Simulation summary

At the r²SCAN+rVV10 shifted to the HSE06 gap level, PuHCl [R$\bar{3}$m] shows a static refractive index n(0) of 2.72, a high-frequency relative permittivity of 7.40, an index of refraction at 589 nm of 2.34, a Δn(λ → ∞) of 0.631, a birefringence at 589 nm of 0.104 and an E$_{onset}$ (direct absorption, α = 1/μm) of 1.56 eV.
At the r²SCAN+rVV10 level, trigonal Ta$_2$C (01$\bar{1}$1) deposited on tetragonal ZnF$_2$ (101) shows a shortest nearest-neighbor distance across the interface of 2.02 angstrom and an interface dipole of -0.88 eV.
According to HSE06, PbFe$_2$(SeO$_3$)$_4$ [P1] has a magnitude of the largest Fe magnetic moment within atomic spheres of 4.05 μB.
According to r2SCAN, GdPb$_3$ [Pm$\bar{3}$m] has a NN Gd–Pb separation of 3.44 angstrom.
At the HSE06 level, Zr$_2$Ta$_2$O$_9$ [P2/m] (temperature: 300, grain: 20) shows a component of the lattice thermal conductivity tensor along c at 300 K (DFT-HSE06, BTE) of 3.50 W/mK.
At the r2SCAN level, CuBSeS [I2$_1$2$_1$2$_1$] shows an electron effective mass along the b axis of 0.39 m_e, an electron effective mass along the c axis of 0.44 m_e and an effective mass of electrons along the crystallographic a axis of 0.50 m_e.
At the r²SCAN + SOC level, CaMnNiAs2 [I-4m2] shows an orbital moment μ$_L$ of Ni for spins parallel to the c axis of -0.001 μB and a Ni orbital moment for magnetization along the a axis of 0.014 μB.
According to r2SCAN, one indium and one antimony atom with their lattice sites swapped in InSb(P$_2$O$_7$)$_2$ [Pna2$_1$] (charge: 0) has an energy cost of swapping two nearby atoms of 1.26 eV.
At the r²SCAN+U shifted to the HSE06 gap level, V(BF$_4$)F [C2/c] shows a n(589 nm) for E ⊥ bc of 1.38, a refractive index for 589 nm light polarised parallel to the b-axis of 1.39 and a real part of the refractive index for E ∥ c at 589 nm of 1.42.
At the r2SCAN level, HfZrCuSi$_4$ [Cmcm] shows a bulk modulus K of 137 GPa.
At the r²SCAN+rVV10 level, a-Se$_{70}$Ge$_{16}$Sb$_7$Te$_7$ (remark: a learned potential made the glass) shows a mass density ρ$_m$ of 4.435 g/cm^3, a modulus of elasticity of 13.843 GPa, an average coordination number Z of 2.423, a mean bond length ⟨d⟩ of 2.445 angstrom and a formation energy relative to the pure elements of -0.102 eV atom⁻¹.
At the r2SCAN level, A15 V$_3$Ga shows a lowest Γ-point phonon frequency excluding acoustic modes (imaginary reported as negative) of 98.96 cm-1.
According to r2SCAN, PbMg$_2$ZnSeTe$_3$ [Amm2] (at the lattice parameters of HgMg$_2$ZnSeTe$_3$) has a mean distance to the closest neighbouring atom of 2.661 angstrom and an average Pb-site bond length (4 nearest neighbors) of 2.976 angstrom.
According to r²SCAN with HSE06 band edges, S on F's site in rhombohedral LaOF [R-3m] (in the growth that favours it most) (remark: further charges may be stable) has an energy of defect formation with the Fermi level at the gap centre of 1.79 eV.
At the r2SCAN level, GdBiO$_3$ [R$\bar{3}$] (temp. 300 K) shows a median heat-carrier MFP of 25 nm, a κ-weighted median phonon speed of 2.0 km/s and a median heat-carrier lifetime of 13 ps.
At the PBEsol level, Ca$_2$Pt$_3$Rh [R$\bar{3}$m] shows a ΔH$_f$ of -0.82 eV atom⁻¹.